Task: estimate the r2SCAN+rVV10 result for Al2O3–GeO2–SiO2–B2O3 glass (56.1 mol% Al2O3, 22.8 mol% GeO2, 14.6 mol% SiO2, 6.5 mol% B2O3) (remark: a learned potential made the glass).
Answer: S_vib at T = 300 K 1.65 k_B per atom and zero-point energy per atom 93.8 meV/atom

Task: estimate the r2SCAN+rVV10 result for SiO2–Al2O3–B2O3 glass (68.4 mol% SiO2, 23 mol% Al2O3, 8.6 mol% B2O3) (remark: a learned potential made the glass).
Answer: S_vib at T = 300 K 1.67 k_B per atom and zero-point energy per atom 103 meV/atom